{"compound": "Ru4Si3Ge3", "space_group": "C222", "method": "TPSSh", "remark": "doubtful: it includes the strain energy of another functional's geometry", "ΔH_mix relative to Ru2Ge3 (P-4c2) and Ru2Si3 (P-4c2) [meV atom⁻¹]": 22.81}